1. RuNiAl4 (No. 166): MACE-MPA-0 (machine-learned potential) unit-cell volume (hexagonal axes) 291.6 Å³, number of atoms in the cell 18, volume per atom 16.20 Å³